compound, space group, system, theory, remark, result
GaMgAgTe3, C2221, -, HSE06+D3, -, formation energy -0.52 eV/atom
Ru2Sc2Y, P4/mbm, -, r²SCAN, -, field gradient Vzz (Ru) -8.00 ×10²¹ V/m²; field gradient's asymmetry (Ru) 0.26; quadrupole coupling size (Ru) 89.0 MHz; highest NQR line (Ru) 26.4 MHz
CuBa2TeO6, C2/m, -, HSE, in its own antiferromagnetic order, magnetic moment 0.00 μB/atom
Zn2Pt3Nb, P4/mmm, -, r²SCAN, -, mean interband ε2 from 800 to 2500 nm 36
AgCu3Ba4, Pmm2, -, r²SCAN, -, interband ε2 (0.5 eV) 32; interband ε2 (0.75 eV) 37; interband ε2 (1 eV) 28; interband ε2 (1.25 eV) 19; interband ε2 (1.5 eV) 18; interband ε2 (2 eV) 9.1
tetragonal TiAlN2(001) [rock salt (100)] with a cubic LiZn(100) overlayer, -, -, r2SCAN+rVV10, -, work of separation 2.36 J/m²; shortest distance across 2.02 Å; contact potential 1.73 eV
C9H9Br2CuN2, C2/m, -, r2SCAN + spin-orbit coupling, "The undoped crystal's own electrons and holes change the coefficient by 10 μV/K or more up to 10¹⁹ per cm³ at 300 K, up to 10²¹ at 600 K and up to 10²¹ at 900 K, and the second set's often at heavier doping and lower temperature too. Those values, of which some even have their sign reversed, hang on the gap, and on giving electrons and holes the same relaxation time. r2SCAN usually makes a gap too narrow. HSE06 gives these bands a gap of 1.19 eV; The holes are so heavy that they may hop rather than move in bands, which the calculation assumes", "undoped Seebeck coefficient (third, 300 K) -529 μV/K; undoped Seebeck coefficient (third, 600 K) -230 μV/K; undoped Seebeck coefficient (third, 900 K) -128 μV/K"
Mg2K3H7, I4/mmm, -, r²SCAN, -, "electrons per atom (filled shells, K 3p) 6.0; band centre from the valence band top (filled shells, K 3p) -12.87 eV; electrons per atom (filled shells, H 1s) 1.6; band centre from the valence band top (filled shells, H 1s) -1.54 eV"
PdLiKCl6, P312, -, r2SCAN+D3(BJ), -, volume 25.8 Å³/atom
SnCuYS3, Ama2, -, HSE, -, electronic permittivity 7.44; refractive index 2.73; birefringence 0.099; reflectance below the gap 0.215; electronic polarisability 21.6 Å³ per formula unit
ZrSr6O8, Fm-3m, "O-site vacancy, atomic position 24e: 0.21, 0, 0", r2SCAN with HSE06 band edges, further charges may be stable, zero phonon line (hole capture at charge +1) 2.73 eV; mean phonon energy (hole capture at charge +1) 44 meV; emission peak if radiative (hole capture at charge +1) 1.79 eV
CdAlSbSe, R3m, -, GGA-PBEsol, -, hole mass (harmonic mean over directions) 0.151 m_e; shear modulus (Hill average) 22.37 GPa; Young's modulus (Hill average) 58.72 GPa; elastic constant C11 86.33 GPa; elastic constant C12 35.92 GPa
Ga3Sr3Ge2, Cmcm, -, r²SCAN, "metallic, and in good metals electrons carry most of the heat", bulk over shear modulus 1.40; longitudinal sound speed 4.23 km/s; transverse sound speed 2.56 km/s; mean sound speed 2.83 km/s; Debye temperature 284 K; minimum lattice thermal conductivity 0.59 W/(m K)
FeTlCs2F6, Fm-3m, -, r2SCAN+U, -, shear modulus 15.5 GPa; Young's modulus 41.3 GPa; Poisson ratio 0.33; density 5.41 g/cm³; hydrostatic bulk modulus 40.5 GPa; universal anisotropy index 1.0
P21/m HfSe3(001) on Pnma CaMnO3(001), -, -, r2SCAN+rVV10, -, work of separation 0.429 J/m²; shortest distance across 3.27 Å; interface dipole -0.292 eV
Mn2SrGe, Pna21, -, r²SCAN, -, volume 22.1 Å³/atom